Simulation summary

Formula	Symmetry	Functional	Electronic density of states N(EF) with SO coupling [per eV per atom]
Pt3GaSi2	P2_1/m	DFT-r2SCAN	0.23